DFT results

[PBEsol] Ba3SrNb2O9 (P-3m1), -1.2% biaxial strain in the (0001) plane: energy relative to the unstrained cell = 2.707 meV/atom, mean in-plane stress, positive in tension = -2.381 GPa
[r2SCAN] FePt2Al4 (R-3m): mean Bader basin volume (Fe) = 13.9 Å³, mean Bader basin volume (Pt) = 33.2 Å³, mean Bader basin volume (Al) = 6.1 Å³